Simulation summary

According to r²SCAN, S₄SnTl₃ (I-43m, no. 217) has a magnetization M of 0.0 μB per atom.
At the GGA-PBEsol level, Ba₄BiSrTl₂ (I4/mcm, no. 140) shows a magnetization M of 0.0 μB per atom.
According to HSE, Cd₂Li₅O₄ (P2/c, no. 13) has a magnetization M of 0.0 μB per atom.
According to r2SCAN+U, FeTiO3 (Immm) has a magnetization M of 0.4 μB per atom.
At the HSE level, Ac₂O₄Ra (Fd-3m, no. 227) shows a magnetization M of 0.0 μB per atom.
At the GGA-PBE level, Fe5Co3 (Im-3m) shows a magnetization M of 2.3 μB per atom.
At the GGA-PBEsol level, CoSn₂Zn (P-3m1, no. 164) shows a magnetization M of 0.0 μB per atom.
According to r2SCAN+rVV10, chalcopyrite In₀.₅Ga₀.₅P (I-42d, no. 122) has a magnetization M of 0.0 μB per atom.